Simulation summary

| formula | space group | system | method | remark | calculated E_gap [eV] | expt. |
|---|---|---|---|---|---|---|
| Mo₃C | #62 | - | HSE | - | 0.00 | - |
| Ag₃GaAl₆ | #164 | - | r²SCAN | - | 0.00 | - |
| BaMgPd₂Zn₂ | #164 | ε_biax = +1% in the (112̄0) plane | HSE | - | 0.00 | - |
| Na₃Mg₂SbS₆ | #12 | - | HSE | - | 2.01 | - |
| Ta₅WMn₄ | #123 | - | GGA-PBEsol | - | 0.00 | - |
| CuInGeSe₄ | #82 | - | HSE06 with spin-orbit coupling | - | 1.63 | CuInGeSe4 (tetragonal): band gap = 1.26 eV |
| SrPtSn2 | Cmcm | - | r²SCAN | - | 0.00 | - |
| tungsten oxytetrachloride | #79 | +1% biaxial strain parallel to (001), zero out-of-plane strain | HSEsol | - | 2.86 | - |
| LiInF₃ | #2 | - | EV93 | - | 3.91 | - |
| β-lanthanum scandium borate | - | - | r²SCAN | - | 4.89 | - |
| FeSn₂(BO₃)₂ | #12 | - | HSE | - | 1.90 | - |
| Hf₂CoRhAs₂ | #6 | - | HSE | - | 1.34 | - |
| Ti₄Mn₃Ga | #229 | - | GGA-PBEsol | - | 0.00 | - |
| MoWTe₄ | #25 | - | rev-vdW-DF2 | - | 0.96 | - |
| CdSnSiO₅ | #15 | - | MGGAC | - | 3.47 | - |
| Bi₄Te₅ | #11 | - | r²SCAN+rVV10 | without spin-orbit coupling | 0.00 | - |
| Cd₂Hg₂Zn₄SeS₇ | #6 | shear strain of +1.5% between the [010] and [001] directions | M06-SX | - | 1.84 | - |
| Hg₂Cd₃SeS₄ | #119 | - | HSE | - | 1.04 | - |
| BaSrYTaO₆ | #4 | - | DD-RSH-CAM with spin-orbit coupling | - | 6.54 | - |
| OsGa | #221 | lattice parameters set to FeGa values | HSE | - | 0.00 | - |
| NiGeIrO₆ | #163 | - | HSE | - | 1.40 | - |
| GdTiₓFe₁₋ₓO₃ (x = 0.25) | #62 | random-alloy phase | HSE | - | 1.58 | - |
| Pb16O15Te | P1 | no spin | HSE06+D3 | - | 2.33 | - |
| KV₂Br₆ | #162 | spin-unpolarized | LDA | - | 0.00 | - |
| Na₂LaScTe₄ | #10 | - | HSE | - | 1.71 | - |
| K₅Np₃O₁₂ | #189 | - | HSE | - | 0.00 | - |
| CaTiN₂ | #156 | - | HSE | - | 2.59 | - |
| Y₃BiO₇ | #63 | - | HSE | - | 2.80 | - |
| InTi4Se8 | F-43m | - | HSE | - | 1.01 | - |
| Pb₂YNbO₆ | #12 | lattice parameters set to Pb₂LaNbO₆ values | HSE | - | 3.66 | - |
| CaCoₓMg₁₋ₓSi₂O₆ (x = 0.75) | #15 | random-alloy phase | HSE | - | 4.76 | - |
| CaAgCoF₆ | #19 | - | r²SCAN+U | - | 1.19 | - |